Calculated properties

Compound, Symmetry, Case, Functional, Result
CaRuO4, "Pbcn, orthorhombic", -, r2SCAN, energy above hull 3 meV/atom; cohesive energy 5.11 eV/atom; density 4.32 g/cm³
InNbO4, "C2/m, monoclinic", -, PBEsol, lowest optical phonon at the zone centre (negative if imaginary) 78.62 cm⁻¹; mean electronic relative permittivity 4.552; long-wavelength refractive index (mean over directions) 2.134
Sc3Rh4Si4, "Immm, orthorhombic", -, r2SCAN, states at the Fermi level per eV per atom of its element (Sc 3d) 0.46; states at the Fermi level per eV per atom of its element (Rh 4d) 0.44; states at the Fermi level per eV per atom of its element (Si 3p) 0.30
(C10H10N2)(C4O4), "P-1, triclinic", -, r2SCAN+rVV10, nearest neighbours (C–H) 1.08 Å; nearest neighbours (H–N) 1.09 Å; nearest neighbours (C–C) 1.21 Å; nearest neighbours (C–O) 1.25 Å
Y5GeSe4, "I4/m, tetragonal", -, r2SCAN, permittivity at 633 nm (ε1) 3.6; permittivity at 633 nm (ε2) 3.1
DyCuOSe, "P4/nmm, tetragonal", -, r2SCAN, electronic permittivity 7.04; ionic permittivity 11.3; refractive index 2.65; birefringence 0.199; reflectance below the gap 0.205; electronic polarisability 10.4 Å³ per formula unit
Sr4Pd3Cu, Pmm2, -, r2SCAN, permittivity at 633 nm (ε1) -1.5; permittivity at 633 nm (ε2) 12
SrAl12, "I4/mmm, tetragonal", "neutral Al vacancy (site 3 of 3), supercell size: 52 atoms, chemical potential limit: Al-rich", PET-OMAD-S (machine-learned potential), formation energy 0.56 eV
C9H7NS, "P2_12_12_1, orthorhombic", -, r2SCAN+rVV10 shifted to the HSE06 gap, onset of direct absorption at 1 per μm 3.74 eV; calculated onset above band gap 0.01 eV; onset of direct absorption at 10 per μm 3.75 eV; direct absorption at 589 nm 0.00 per μm; efficiency of an ideal solar cell 0.5 μm thick by direct absorption 0.4 %
Sc3Cu3GeSi2, P-62m, -, r2SCAN, states at the Fermi level 0.17 per eV per atom
EuAlTeO6, "P312, trigonal", -, r2SCAN, electron mass (in the ab plane) 13 m_e; electron mass (along c) 9.8 m_e
Ga7AlO12, "P-1, triclinic", "Cr-on-Ga substitution, crystallographic site 2i, (x, y, z) = (0.09, 0.09, 0.7)", r2SCAN with HSE06 band edges, emission width at 300 K (electron capture at charge +2) 0.72 eV